DFT results

- Li3As (space group P63/mmc): PBEsol conventional cell volume (8 atoms) 127.9 Å³
- dicobalt boride (space group I4/mcm): r2SCAN conventional cell volume 103.1 Å³, number of formula units Z 4
- TaCo3Si5 (space group Imm2): GFN1-xTB (tight binding) unit cell volume (Z = 2) 256.2 Å³
- wurtzite lithium chloride: r2SCAN+rVV10 volume of the conventional unit cell 80.44 Å³, number of atoms in the cell 4
- GeSiC (space group P-3m1): rev-vdW-DF2 cell volume V (6 atoms) 89.99 Å³
- La2Cu3AlGe4 (space group P-4m2): r2SCAN volume of the unit cell (10 atoms) 185.9 Å³, volume per atom 18.59 Å³
- tantalum (space group Fm-3m): r2SCAN volume of the conventional unit cell 74.93 Å³, number of atoms in the cell 4
- Ti3GaN (space group Pm-3m): vdW-DF3-opt1 volume of the unit cell (Z = 1) 67.50 Å³, volume per atom 13.50 Å³